| formula | space group | case | functional | remark | conduction band minimum below the vacuum level [eV] |
|---|---|---|---|---|---|
| ZrCl4(100) slab | P2/c | Cl termination above Cl and Zr, from the bulk band edges | r2SCAN+rVV10 | - | 4.3 |
| Cu2AlBSe4(102) slab | I-4 | Se termination above Cu2AlBSe2, from the bulk band edges | HSE | - | 3.3 |
| TeSe2 | C2/m | two-dimensional crystal, 3L | r2SCAN+D3(BJ) | - | 4.1 |
| CaZnO2 | P3121 | (10-10) surface, 11.0 Å film | r²SCAN | - | 2.2 |
| RbNaS(100) slab | P4/nmm | a half-occupied layer of RbNaS termination above RbNaS, from the bulk band edges | r2SCAN+rVV10 | - | 1.0 |
| Ag3InGa2Se6(105) slab | I-4 | AgSe termination above Ag, from the bulk band edges | HSE | - | 4.7 |
| Ca2BiVO6(130) slab | Cmc2_1 | CaO termination above O, from the bulk band edges | r²SCAN | - | 2.2 |
| SrRuO3 | Cm | (100) surface, ending in 2 O over Ru, from the bulk band edges | r²SCAN | - | 4.8 |
| Zn3Mo2O9(100) slab | P2_1/m | O termination above Mo, from the bulk band edges | HSE | - | 4.2 |
| ordered MoS1.5Te0.5 | - | two-dimensional crystal | HISS | doubtful | 4.8 |
| ordered Hg0.5Zn0.5Te(102) slab | I-42d | Te termination above Hg2Zn2Te2, from the bulk band edges | HSE | - | 4.4 |
| orthorhombic perovskite SrSnO3(100) slab | Pnma | O termination above SrSnO, from the bulk band edges | HSE | - | 4.0 |
| La3AlCrS7(001) slab | P2_1 | S termination above S and La, from the bulk band edges | r²SCAN | - | 3.9 |
| LiMnF4 | P21/c | (010) surface, 9.3 Å film | GGA-PBEsol | - | 5.6 |
| Li2TiN2(11-20) slab | P-3m1 | 4.6 Å slab | DFT-LDA | - | 3.3 |
| palmierite-type Ba3Nb2O8(0001) slab | - | Ba termination above 3 O, from the bulk band edges | r²SCAN | - | -0.5 |
| Nb3Se5Cl7(10-1) slab | P2_1/m | 3 Se termination above Cl, from the bulk band edges | HSE | - | 4.0 |
| SrBi2Nb2O9 | Cmc21 | (110) surface, ending in O over O, Bi and NbO, from the bulk band edges | HSE | - | 3.7 |
| HfSn2S2Se4 | - | two-dimensional crystal | GGA-PBEsol | - | 5.6 |
| Ir3Si5 | P21/c | (010) surface, ending in Si over half a plane of Ir2Si2 and 2 Ir, from the bulk band edges | HSE | - | 3.8 |
| MgFeSn2O6(1-11) slab | P1 | O termination above 2 O, from the bulk band edges | r2SCAN+U | - | 4.8 |
| AgFe(SO4)2(001) slab | C2/m | a half-occupied layer of Ag termination above O, from the bulk band edges | r2SCAN+U | - | 4.5 |
| thortveitite-type Mn2P2O7(010) slab | C2/m | Mn termination above 2 O, from the bulk band edges | HSE | - | 1.1 |
| Te2SO7(100) slab | Pmn2_1 | O termination above Te, from the bulk band edges | HSE | - | 3.2 |